First-principles data

DFT (r2SCAN) predicts that Ti2Hf2N3 [C2/m] has a formation enthalpy of -1.8 eV per atom.

DFT (r2SCAN) gives YSiF7 [P21/c] a formation enthalpy of -3.9 eV per atom.

DFT (r2SCAN) gives KAuI4O12 [P1] a formation enthalpy of -0.5 eV per atom.

r2SCAN+rVV10 predicts that ZrUNaSe4 [Imma] has a formation enthalpy of -1.5 eV per atom.